Computed values

Task: estimate the r2SCAN+U result for monoclinic Ca$_{2}$O$_{8}$W$_{3}$ (Cm).
Answer: volume of the unit cell 328.1 Å³ and number of atoms in the cell 26

Q: What does r2SCANh give for AlSiCN (P3m1)?
A: The cell volume V (4 atoms) is 42.24 Å³ and the volume per atom is 10.56 Å³.